Within r2SCAN, SrMgMn2O4 (space group I-42m) is found to have a unit cell volume (Z = 2) of 209.1 Å³ and a volume per atom of 13.07 Å³.
Pd₂HfIn (space group Fm3̄m) was studied in vdW-DF2, where its unit cell volume (Z = 4) equals 310.1 Å³.
Within r2SCAN, MgIn₂Ga (space group R3̄m) is found to have a unit cell volume (hexagonal axes, 24 atoms) of 608.2 Å³.
Within r2SCAN+rVV10, Ag₃GaI₄ (space group P1) is found to have a unit cell volume (Z = 10) of 2630 Å³ and a volume per atom of 32.87 Å³.
Within LDA, ZrSi₇C₈ (space group P3m1) is found to have a unit cell volume (16 atoms) of 173.4 Å³.
Within PBEsol, CdMg₂O₃ (space group P3m1) is found to have a unit cell volume of 79.45 Å³ and a number of formula units Z of 1.
Ni₆Ge₂B (space group P6̄2m) was studied in r2SCAN, where its unit cell volume (9 atoms) equals 95.76 Å³.
Hf₃Sn (space group Pm3̄n) was studied in r2SCAN, where its unit cell volume (Z = 2) equals 172.7 Å³.
Within r2SCAN+rVV10, silicon(IV) sulfide (space group C2) is found to have a unit cell volume (Z = 8) of 608.4 Å³.
Within PET-OMat-S (machine-learned potential), In4NSb3 (space group I222) is found to have a unit cell volume of 400.4 Å³ and a number of formula units Z of 2.
Ag₂Zn₃Al₃ (space group R32) was studied in PBEsol, where its unit cell volume (hexagonal axes) equals 374.5 Å³ and its number of atoms in the cell equals 24.
Within SevenNet-l3i5 (machine-learned potential), AuNi₄In (space group P6̄m2) is found to have a unit cell volume (6 atoms) of 81.89 Å³.
LiAl₂TaO₆ (space group R3̄) was studied in r2SCAN, where its unit cell volume (hexagonal axes, 30 atoms) equals 304.3 Å³ and its volume per atom equals 10.14 Å³.
Nd10OSe14 (space group I41/acd) was studied in MS2, where its unit cell volume (200 atoms) equals 5018 Å³.
rhombohedral tetraboron carbide was studied in PBEsol, where its unit cell volume (hexagonal axes) equals 329.5 Å³ and its number of formula units Z equals 9.
TaSi (space group Pnma) was studied in r2SCAN, where its unit cell volume (8 atoms) equals 121.2 Å³.